Task: estimate the r2SCAN+rVV10 result for C₉H₈N₂S in P4₃, No. 78.
Answer: NN H–N separation 1.01 Å, NN C–H separation 1.08 Å, NN C–N separation 1.31 Å, C–C nearest-neighbor distance 1.37 Å and NN C–S separation 1.72 Å

Q: What does r²SCAN give for CsKNaF3 in P21/m?
A: The NN Na–F separation is 2.25 Å, the NN K–F separation is 2.65 Å and the NN Cs–F separation is 2.94 Å.

Q: What does r²SCAN give for rubidium iodate (RbIO₃) in R3m, No. 160?
A: The NN I–O separation is 1.82 Å and the NN Rb–O separation is 3.09 Å.

Q: What does r²SCAN give for Ga₆Ag₂Sr in Immm, No. 71?
A: The Ga–Ga nearest-neighbor distance is 2.50 Å, the NN Ag–Ga separation is 2.62 Å and the NN Sr–Ga separation is 3.24 Å.

Q: What does r2SCAN+rVV10 give for C₁₀H₁₀ClNO₃ in P1̄, No. 2?
A: The NN H–Cl separation is 2.04 Å.

Q: What does r²SCAN give for AgTi₂N in Pmmn, No. 59?
A: The NN Ti–N separation is 2.04 Å and the NN Ti–Ag separation is 2.85 Å.

Q: What does r²SCAN give for MnPt14Ga in Amm2?
A: The NN Pt–Ga separation is 2.66 Å, the NN Mn–Pt separation is 2.67 Å and the Pt–Pt nearest-neighbor distance is 2.72 Å.

Q: What does r²SCAN give for CuTiHf₄ in P4/mmm, No. 123?
A: The NN Hf–Cu separation is 2.83 Å and the NN Hf–Ti separation is 3.05 Å.

Task: estimate the r²SCAN result for Al₉Co₃Nd₂ in Cmcm, No. 63.
Answer: NN Co–Al separation 2.51 Å and NN Nd–Al separation 3.00 Å

Task: estimate the r²SCAN result for LiNaTeS₃ in P2₁/m, No. 11.
Answer: NN Li–S separation 2.41 Å, NN Te–S separation 2.50 Å and NN Na–S separation 2.85 Å

Task: estimate the r²SCAN result for ScZr2Ir in Immm.
Answer: NN Zr–Ir separation 2.73 Å and NN Sc–Ir separation 2.96 Å

Q: What does r²SCAN give for Ca2Pt2In in Immm?
A: The Pt–Pt nearest-neighbor distance is 2.70 Å, the NN Pt–In separation is 2.72 Å and the NN Ca–Pt separation is 3.05 Å.

Q: What does r²SCAN give for UPa₂LiO₈ in F222, No. 22?
A: The NN U–O separation is 2.17 Å, the NN Pa–O separation is 2.22 Å and the NN Li–O separation is 2.37 Å.

Task: estimate the r²SCAN result for LuRbCs₂F₆ in Fm3̄m, No. 225.
Answer: NN Lu–F separation 2.13 Å, NN Rb–F separation 2.66 Å and NN Cs–F separation 3.40 Å

Q: What does r²SCAN give for La2Ni2In in Cmmm?
A: The Ni–Ni nearest-neighbor distance is 2.49 Å, the NN La–Ni separation is 2.95 Å and the NN Ni–In separation is 2.96 Å.

Q: What does r²SCAN give for Na₄O₆ in Cc, No. 9?
A: The O–O nearest-neighbor distance is 1.39 Å and the NN Na–O separation is 2.35 Å.